Simulation summary

When C7H3NO4Pb (P21/c) is calculated with r2SCAN+rVV10, the E_above_hull is 183 meV/atom, the crystal binding energy relative to isolated atoms is 5.56 eV/atom, the crystal density is 3.42 g/cc and the SOC-corrected formation energy is -0.526 eV/atom.